Simulation summary

Crystal	Symmetry	System	Theory	Remark	Result	experiment
SnPt3O8	C2/m	-	DFT (r2SCAN)	-	mean linear thermal expansion coefficient at 300 K 5.051 10⁻⁶/K; mean Grüneisen parameter at 300 K 1.224; heat capacity at constant pressure at 300 K 214.3 J/(mol K); entropy at 298.15 K 201.8 J/(mol K)	-
InV$_2$O$_6$	P-1	-	r²SCAN+U	-	vibrational entropy (50 K) 9.0 J/(mol K); vibrational entropy (100 K) 36.0 J/(mol K); vibrational entropy (200 K) 102.6 J/(mol K); vibrational entropy (298 K) 161.1 J/(mol K); vibrational entropy (600 K) 292.5 J/(mol K); vibrational entropy (1000 K) 401.4 J/(mol K)	-
RbAgSe$_4$	P2$_1$2$_1$2$_1$	-	r²SCAN+rVV10	-	vibrational entropy (50 K) 57.6 J/(mol K); vibrational entropy (100 K) 125.4 J/(mol K); vibrational entropy (200 K) 215.4 J/(mol K); vibrational entropy (298 K) 272.4 J/(mol K); vibrational entropy (600 K) 375.6 J/(mol K); vibrational entropy (1000 K) 451.2 J/(mol K)	-
AgZnInF$_6$	P-31c	-	DFT (r2SCAN)	-	isochoric heat capacity (50 K) 56.7 J/(mol K); isochoric heat capacity (100 K) 110.7 J/(mol K); isochoric heat capacity (200 K) 171.9 J/(mol K); isochoric heat capacity (298 K) 196.2 J/(mol K); isochoric heat capacity (600 K) 216.9 J/(mol K); isochoric heat capacity (1000 K) 221.4 J/(mol K)	-
Ti$_2$Cu$_2$Zn	I4/mmm	-	DFT (r2SCAN)	-	energy above hull 49 meV/atom; cohesive energy 3.86 eV/atom; states at Fermi level 0.39 per eV per atom; unenhanced Sommerfeld coefficient 4.60 mJ/(mol K²); density 6.80 g/cm³	-
CV$_2$	P-3m1	-	PBEsol+DMFT	-	electronic heat capacity coefficient γ 2.976 mJ/(mol K²)	VC0.5 (alloy, orthorhombic, Pbcn): Sommerfeld coefficient 2.27 mJ/(mol K²)
GeSiSe$_3$	C2/m	-	r²SCAN+rVV10	-	isochoric heat capacity (50 K) 42.5 J/(mol K); isochoric heat capacity (100 K) 77.0 J/(mol K); isochoric heat capacity (200 K) 105.0 J/(mol K); isochoric heat capacity (298 K) 114.5 J/(mol K); isochoric heat capacity (600 K) 122.0 J/(mol K); isochoric heat capacity (1000 K) 123.5 J/(mol K)	-
Y$_3$RuGa$_3$Sn$_2$	P-62m	-	DFT (r2SCAN)	-	energy above hull 36 meV/atom; cohesive energy 4.44 eV/atom; states at Fermi level 0.29 per eV per atom; unenhanced Sommerfeld coefficient 6.12 mJ/(mol K²); density 6.85 g/cm³; formation energy with spin-orbit coupling -0.702 eV/atom	-
Na$_3$CdIn$_2$O$_6$	C2/m	-	DFT (r2SCAN)	-	energy above hull 42 meV/atom; cohesive energy 3.80 eV/atom; states at Fermi level 0.29 per eV per atom; unenhanced Sommerfeld coefficient 8.2 mJ/(mol K²); density 5.60 g/cm³	-
Zr3Cu4Ge2	P-62m	-	DFT (r2SCAN)	-	isochoric heat capacity (50 K) 54.0 J/(mol K); isochoric heat capacity (100 K) 139.5 J/(mol K); isochoric heat capacity (200 K) 197.1 J/(mol K); isochoric heat capacity (298 K) 211.5 J/(mol K); isochoric heat capacity (600 K) 221.4 J/(mol K); isochoric heat capacity (1000 K) 223.2 J/(mol K)	-
Y$_4$RuCu	C2/c	-	DFT (r2SCAN)	-	energy above hull 51 meV/atom; cohesive energy 4.67 eV/atom; states at Fermi level 0.84 per eV per atom; unenhanced Sommerfeld coefficient 11.94 mJ/(mol K²); density 5.66 g/cm³	-
NiCo$_3$S$_4$	P-3m1	-	PET-OMat, harmonic, at constant volume, on a structure that the potential relaxed and DFT didn't	-	harmonic heat capacity at 298 K by a learned potential 173.6 J/(mol K)	-
Y$_2$Ir$_5$GaB$_2$	P4/mbm	-	DFT (r2SCAN)	-	energy above hull 15 meV/atom; cohesive energy 6.70 eV/atom; states at Fermi level 0.21 per eV per atom; unenhanced Sommerfeld coefficient 5.0 mJ/(mol K²); density 14.26 g/cm³; formation energy with spin-orbit coupling -0.771 eV/atom	-
LaPtAg	Pnma	-	DFT (r2SCAN)	-	energy above hull 0.0 meV/atom; cohesive energy 5.01 eV/atom; states at Fermi level 0.44 per eV per atom; unenhanced Sommerfeld coefficient 3.09 mJ/(mol K²); density 10.78 g/cm³; formation energy with spin-orbit coupling -0.822 eV/atom	-
Hf2TiO6	Pbcn	-	r²SCAN, harmonic	-	ratio of the lowest phonon gap's upper edge to its lower (1 if there is no gap) by r2SCAN 1.01; zero-point energy by r2SCAN 68.6 meV per atom; vibrational entropy at 298 K by r2SCAN 170.1 J/(mol K)	-
Ti$_5$MoIr$_6$	Immm	-	DFT (r2SCAN)	-	energy above hull 0.0 meV/atom; cohesive energy 6.87 eV/atom; states at Fermi level 0.42 per eV per atom; unenhanced Sommerfeld coefficient 11.9 mJ/(mol K²); density 13.91 g/cm³; formation energy with spin-orbit coupling -0.885 eV/atom	-
As₂AuBa₂Rh	P-6m2	-	r²SCAN+rVV10	-	energy above hull 93 meV/atom; cohesive energy 4.33 eV/atom; states at Fermi level 0.44 per eV per atom; unenhanced Sommerfeld coefficient 6.24 mJ/(mol K²); density 7.69 g/cm³; formation energy with spin-orbit coupling -0.963 eV/atom	-
CaV$_2$O$_4$	Cmcm	-	PBEsol+DMFT	not the ground state	electronic heat capacity coefficient γ 36.617 mJ/(mol K²)	-
Ti2FeAuCo2Al2	P-4m2	+0.75% biaxial strain in the (001) plane	PBEsol+DMFT	-	electronic heat capacity coefficient γ 26.656 mJ/(mol K²)	-
ordered In$_{0.25}$Al$_{0.75}$As	P-43m	-	DFT (r2SCAN)	-	isochoric heat capacity (50 K) 11.8 J/(mol K); isochoric heat capacity (100 K) 25.6 J/(mol K); isochoric heat capacity (200 K) 40.0 J/(mol K); isochoric heat capacity (298 K) 44.8 J/(mol K); isochoric heat capacity (600 K) 48.6 J/(mol K); isochoric heat capacity (1000 K) 49.4 J/(mol K)	-
TaVGa$_2$	Amm2	-	PBEsol+DMFT	-	electronic heat capacity coefficient γ 3.732 mJ/(mol K²)	-
Bi$_2$AsS$_2$	C2/m	-	r²SCAN+rVV10	-	vibrational entropy (50 K) 37.0 J/(mol K); vibrational entropy (100 K) 83.5 J/(mol K); vibrational entropy (200 K) 152.5 J/(mol K); vibrational entropy (298 K) 198.5 J/(mol K); vibrational entropy (600 K) 283.5 J/(mol K); vibrational entropy (1000 K) 346.5 J/(mol K)	-
Pt$_7$Ga$_3$	C2/m	-	DFT (r2SCAN)	-	energy above hull 18 meV/atom; cohesive energy 5.35 eV/atom; states at Fermi level 0.34 per eV per atom; unenhanced Sommerfeld coefficient 7.9 mJ/(mol K²); density 17.48 g/cm³; formation energy with spin-orbit coupling -0.481 eV/atom	-
K$_2$Mg$_2$Si$_2$O$_7$	P-31m	-	DFT (r2SCAN)	-	isochoric heat capacity (50 K) 21 J/(mol K); isochoric heat capacity (100 K) 83 J/(mol K); isochoric heat capacity (200 K) 178 J/(mol K); isochoric heat capacity (298 K) 230 J/(mol K); isochoric heat capacity (600 K) 291 J/(mol K); isochoric heat capacity (1000 K) 311 J/(mol K)	-
PdIn$_2$Ga$_3$	P6$_3$/mmc	-	DFT (r2SCAN)	-	energy above hull 155 meV/atom; cohesive energy 3.00 eV/atom; states at Fermi level 0.32 per eV per atom; unenhanced Sommerfeld coefficient 4.62 mJ/(mol K²); density 7.95 g/cm³	-
Pr$_4$Si$_3$S$_{12}$	R3c	-	DFT (r2SCAN)	-	isochoric heat capacity (50 K) 112 J/(mol K); isochoric heat capacity (100 K) 238 J/(mol K); isochoric heat capacity (200 K) 363 J/(mol K); isochoric heat capacity (298 K) 414 J/(mol K); isochoric heat capacity (600 K) 456 J/(mol K); isochoric heat capacity (1000 K) 467 J/(mol K)	-
Ba$_2$Pd$_5$In$_4$	Fmmm	-	DFT (r2SCAN)	-	energy above hull 47 meV/atom; cohesive energy 3.76 eV/atom; states at Fermi level 0.43 per eV per atom; unenhanced Sommerfeld coefficient 11.1 mJ/(mol K²); density 8.00 g/cm³	-
Fr$_3$RbHg$_2$F$_9$	P-3m1	-	DFT (r2SCAN)	-	energy above hull 9 meV/atom; states at Fermi level 0.20 per eV per atom; unenhanced Sommerfeld coefficient 7.0 mJ/(mol K²); density 6.93 g/cm³; formation energy with spin-orbit coupling -2.263 eV/atom	-
Ti	Ibam	-	PBEsol+DMFT	-	electronic heat capacity coefficient γ 3.440 mJ/(mol K²)	Ti (hex, P63/mmc): Sommerfeld coefficient 3.5 mJ/(mol K²)
amorphous silicon boron oxynitride (Si$_{0.7}$B$_{0.3}$O$_{0.868}$N$_{0.655}$)	-	-	r²SCAN+rVV10	a learned potential made the glass	vibrational entropy at 300 K 1.36 k_B per atom; zero-point energy 116 meV/atom	-
Ti$_3$ON$_3$	I-43m	-	r²SCAN, harmonic, at constant volume	-	harmonic heat capacity at 298 K by r2SCAN 126.7 J/(mol K)	-
Sc$_3$Zn$_3$Al	Imm2	-	DFT (r2SCAN)	-	energy above hull 50 meV/atom; cohesive energy 3.26 eV/atom; states at Fermi level 0.61 per eV per atom; unenhanced Sommerfeld coefficient 10.08 mJ/(mol K²); density 4.58 g/cm³	-